Calculated properties

- IrPdZnIn (F-43m): r2SCAN real part of the dielectric function at 633 nm -3.7, imaginary dielectric function ε_2(633 nm) 15
- TlCu2IBr2 (P21/m): r²SCAN+rVV10 elastic shear modulus 9.5 GPa, modulus of elasticity 24.8 GPa, Poisson's coefficient ν 0.31, theoretical density 6.39 g/cc, bulk modulus B 20.7 GPa, Ranganathan–Ostoja-Starzewski anisotropy index 0.70